According to HSE06 with spin-orbit coupling where it matters, at 300 K, Zn$_{8}$TeSe$_{7}$ (space group P-4m2) (carriers: electrons) has a HSE06 electron DOS mass of 0.14 mₑ.